First-principles data

| formula | symmetry | system | functional | remark | result | experiment |
|---|---|---|---|---|---|---|
| sinoite (disilicon dinitride oxide) | - | defect pair of an O vacancy defect and an interstitial H atom | r2SCAN | the host may rearrange around v_O–H_i(-3); at or just beyond a band edge in HSE06 | transition level ε(-3/-2) measured from the VBM 6.20 eV | - |
| stannite copper zinc germanium sulfide | I-42m, #121 | Tb-on-Cu substitution | r2SCAN with HSE06 band edges | further charges may be stable; 4f levels left out | transition level ε(0/+2) measured from the VBM 0.98 eV; transition level ε(0/+2) measured down from the CBM 0.66 eV | - |
| GaTeCl | Pnnm, #58 | Ga vacancy defect | HSE06 | further charges may be stable | transition level ε(0/+1) measured from the VBM 0.70 eV; transition level ε(0/+1) measured down from the CBM 2.33 eV; transition level ε(-1/0) measured from the VBM 1.30 eV; transition level ε(-1/0) measured down from the CBM 1.73 eV; transition level ε(-3/-1) measured from the VBM 2.36 eV; transition level ε(-3/-1) measured down from the CBM 0.67 eV | - |
| barytocalcite barium calcium carbonate | - | O vacancy defect, site 4f at 0.35 0.54 0.11 | r2SCAN with HSE06 band edges | - | transition level ε(+1/+2) measured from the VBM 2.34 eV; transition level ε(+1/+2) measured down from the CBM 4.38 eV; transition level ε(0/+1) measured from the VBM 2.35 eV; transition level ε(0/+1) measured down from the CBM 4.37 eV; transition level ε(-1/0) measured from the VBM 5.41 eV; transition level ε(-1/0) measured down from the CBM 1.31 eV | - |
| calcium orthostannate | Imma, #74 | Al-on-Sn substitution | r2SCAN with HSE06 band edges | further charges may be stable | transition level ε(-1/0) measured from the VBM 1.49 eV; transition level ε(-1/0) measured down from the CBM 2.25 eV | - |
| yttrium orthoaluminate perovskite | - | Si-on-Al substitution | r2SCAN with HSE06 band edges | - | transition level ε(-3/+1) measured from the VBM 6.57 eV; transition level ε(-3/+1) measured down from the CBM 0.79 eV | - |
| low-temperature La2WO6 | - | Nb-on-W substitution, site 4a at 0.05 0.73 0.82 | HSE06 | - | transition level ε(+2/+3) measured from the VBM 0.52 eV; transition level ε(+2/+3) measured down from the CBM 4.23 eV | - |
| SrP3 | C2/m, #12 | O-on-P substitution, site 8j at 0.15 0.25 0.99 | r2SCAN with HSE06 band edges | further charges may be stable | transition level ε(-1/+1) measured from the VBM 0.19 eV; transition level ε(-1/+1) measured down from the CBM 0.78 eV | - |
| MgGa2GeN4 | I-42m, #121 | Si-on-Ga substitution | r2SCAN with HSE06 band edges | - | transition level ε(0/+1) measured from the VBM 3.39 eV; transition level ε(0/+1) measured down from the CBM 0.03 eV | - |
| CdSiAsP | I212121 | As vacancy | r2SCAN with HSE06 band edges | further charges may be stable | transition level ε(+1/+3) measured from the VBM 0.06 eV; transition level ε(+1/+3) measured down from the CBM 1.78 eV; transition level ε(0/+1) measured from the VBM 0.54 eV; transition level ε(0/+1) measured down from the CBM 1.31 eV; transition level ε(-1/0) measured from the VBM 0.86 eV; transition level ε(-1/0) measured down from the CBM 0.98 eV | - |
| monoclinic hafnium oxide | P21/c, #14 | defect pair of a C-on-O substitution and a S-on-O substitution | PBE0 | C_O–S_O(+6) may not be converged; C_O–S_O(+4) may not be converged; a level of C_O–S_O may be missing | transition level ε(+4/+6) measured from the VBM 2.64 eV | - |
| Bi3ScO6 | R-3, #148 | Pb-on-Bi substitution | r2SCAN with HSE06 band edges | - | transition level ε(-1/+1) measured from the VBM 1.00 eV; transition level ε(-1/+1) measured down from the CBM 2.46 eV | - |
| Cu2Al2SeS3 | C2, #5 | S vacancy defect, site 4c at 0.25 0.27 0.74 | DD-RSH-CAM | further charges may be stable | transition level ε(0/+2) measured from the VBM 0.95 eV; transition level ε(0/+2) measured down from the CBM 2.66 eV; transition level ε(-1/0) measured from the VBM 2.54 eV; transition level ε(-1/0) measured down from the CBM 1.06 eV; transition level ε(-2/-1) measured from the VBM 3.53 eV; transition level ε(-2/-1) measured down from the CBM 0.07 eV | - |
| Al4C2SeS | I-4, #82 | F-on-Se substitution | DD-RSH-CAM | - | transition level ε(0/+1) measured from the VBM 2.58 eV; transition level ε(0/+1) measured down from the CBM 0.04 eV | - |
| Sr3Si2As4 | C2/c, #15 | Ge-on-As substitution, site 8f at 0.25 0.2 0.28 | r2SCAN+rVV10 with HSE06 band edges | further charges may be stable | transition level ε(-1/0) measured from the VBM 0.76 eV; transition level ε(-1/0) measured down from the CBM 0.74 eV | - |
| spinel zinc rhodium oxide | - | vanadium-on-Rh substitution | r2SCAN with HSE06 band edges | - | transition level ε(+1/+2) measured from the VBM 0.37 eV; transition level ε(+1/+2) measured down from the CBM 2.54 eV; transition level ε(0/+1) measured from the VBM 1.29 eV; transition level ε(0/+1) measured down from the CBM 1.61 eV; transition level ε(-1/0) measured from the VBM 2.72 eV | - |
| aluminum tantalate | C2/m, #12 | N-on-O substitution, site 4i at 0.36 0 0.3 | r2SCAN with HSE06 band edges | further charges may be stable | transition level ε(-1/0) measured from the VBM 2.41 eV; transition level ε(-1/0) measured down from the CBM 3.33 eV | - |
| α-gallium oxide | - | Sn-on-Ga substitution | r2SCAN with HSE06 band edges | further charges may be stable | transition level ε(0/+1) measured from the VBM 4.60 eV; transition level ε(0/+1) measured down from the CBM 0.02 eV | Ga2O3 (β, C2/m): defect level below the conduction band = 10 meV (for Sn, donor, activation energy) |
| Y3Cu3Sb4 | I-43d, #220 | Y vacancy defect | r2SCAN with HSE06 band edges | - | transition level ε(-1/0) measured from the VBM 0.01 eV; transition level ε(-1/0) measured down from the CBM 0.61 eV; transition level ε(-3/-1) measured from the VBM 0.24 eV; transition level ε(-3/-1) measured down from the CBM 0.39 eV | - |
| Al7BN8 | Cm | interstitial As | DD-RSH-CAM | - | transition level ε(0/+1) measured from the VBM 3.36 eV; transition level ε(0/+1) measured down from the CBM 2.60 eV | - |
| Li4WO5 | P-1, #2 | interstitial H atom | r2SCAN with HSE06 band edges | further charges may be stable | transition level ε(0/+1) measured from the VBM 3.75 eV; transition level ε(0/+1) measured down from the CBM 1.31 eV | - |
| lanthanum fluoride selenide | P63/mmc, #194 | interstitial H atom | HSE06 | - | transition level ε(-1/+1) measured from the VBM 2.09 eV; transition level ε(-1/+1) measured down from the CBM 0.54 eV | - |
| MgZn3Se4 | P-43m, #215 | Zn-on-Se antisite | r2SCAN with HSE06 band edges | - | transition level ε(+1/+2) measured from the VBM 1.45 eV; transition level ε(+1/+2) measured down from the CBM 1.18 eV; transition level ε(0/+1) measured from the VBM 1.67 eV; transition level ε(0/+1) measured down from the CBM 0.96 eV; transition level ε(-1/0) measured from the VBM 2.29 eV; transition level ε(-1/0) measured down from the CBM 0.35 eV | - |
| YScO3 | Pnma | O vacancy, site 8d at 0.19 0.57 0.69 | DD-RSH-CAM | further charges may be stable | transition level ε(-2/-1) measured from the VBM 6.78 eV; transition level ε(-2/-1) measured down from the CBM 0.95 eV | - |
| Si42.86N57.14 glass (at.%) | - | interstitial Ru atom, mean over sites | r2SCAN | the same calculation in HSE06 failed its lab check in oxides; a learned potential made the glass | transition level ε(+2/+3) measured from the VBM -0.54 eV; transition level ε(+1/+2) measured from the VBM 0.48 eV; transition level ε(0/+1) measured from the VBM 1.40 eV | - |
| cubic sodium sulfide | - | Ni-on-Na substitution | HSE06 | - | transition level ε(0/+1) measured from the VBM 1.81 eV; transition level ε(0/+1) measured down from the CBM 1.72 eV | - |
| wurtzite aluminum nitride | - | defect pair of an Al vacancy defect and a N vacancy defect | PBE0 | - | transition level ε(+2/+3) measured from the VBM 0.77 eV; transition level ε(+1/+2) measured from the VBM 1.56 eV; transition level ε(0/+1) measured from the VBM 2.07 eV; transition level ε(-1/0) measured from the VBM 2.76 eV; transition level ε(-2/-1) measured from the VBM 2.96 eV | - |
| Lu3Ga5O12 garnet | - | Ga-on-Lu antisite | DD-RSH-CAM | - | transition level ε(+1/+2) measured from the VBM 1.25 eV; transition level ε(+1/+2) measured down from the CBM 5.40 eV; transition level ε(0/+1) measured from the VBM 1.82 eV; transition level ε(0/+1) measured down from the CBM 4.83 eV; transition level ε(-2/0) measured from the VBM 5.74 eV; transition level ε(-2/0) measured down from the CBM 0.91 eV | - |
| indium(III) telluride | I41md, #109 | In vacancy defect | r2SCAN+rVV10 with HSE06 band edges | further charges may be stable | transition level ε(-1/+1) measured from the VBM 0.73 eV; transition level ε(-1/+1) measured down from the CBM 1.18 eV; transition level ε(-3/-1) measured from the VBM 1.35 eV; transition level ε(-3/-1) measured down from the CBM 0.57 eV | - |
| Cu2ZnSnS4 | Pmn21 | Er on Cu's site | r2SCAN with HSE06 band edges | further charges may be stable; 4f levels left out | transition level ε(0/+2) measured from the VBM 0.61 eV; transition level ε(0/+2) measured down from the CBM 0.61 eV | - |
| Sc40O60 glass | - | Yb-on-Sc substitution, mean over sites | HSE06 | this method failed its lab check; a learned potential made the glass; the carrier often lies away from the defect | transition level ε(0/+1) measured from the VBM 0.75 eV; transition level ε(0/+1) measured down from the CBM 4.73 eV | - |
| LiC2O2 | C2/m | N on O's site, site 4h at 0 0.26 0.5 | HSE06 | - | transition level ε(-1/0) measured from the VBM 2.46 eV; transition level ε(-1/0) measured down from the CBM 1.24 eV | - |